First-principles data

At the r²SCAN level, Ni2PdGa [P4/mmm] shows a ρλ along the worst axis of 12.8 ×10⁻¹⁶ Ω m² and a charge-current spin polarization Pj of 1 %. At the r²SCAN level, monoclinic Nb6CP2 [P21/c] shows a ρλ along the worst axis of 28.2 ×10⁻¹⁶ Ω m². At the r²SCAN level, monoclinic Zn2Cu2Ni3 [C2/m] shows a ρλ along the worst axis of 9.20 ×10⁻¹⁶ Ω m². According to r²SCAN, hexagonal GaCrMoC [P-6m2] has a ρλ along the worst axis of 50.1 ×10⁻¹⁶ Ω m² and a charge-current spin polarization Pj of -21 %. At the r²SCAN level, monoclinic Ir2BaSb2 [P21/m] shows a ρλ along the worst axis of 49.7 ×10⁻¹⁶ Ω m². At the r²SCAN level, Sr2NiPdIn4 [Amm2] shows a ρλ along the worst axis of 24.7 ×10⁻¹⁶ Ω m². According to r2SCAN+rVV10, monoclinic CrMnTe4 [P2/m] has a ρλ along the worst axis of 61.9 ×10⁻¹⁶ Ω m². According to r²SCAN, Nb4NiInC2 [P-6m2] has a ρλ along the worst axis of 36.6 ×10⁻¹⁶ Ω m².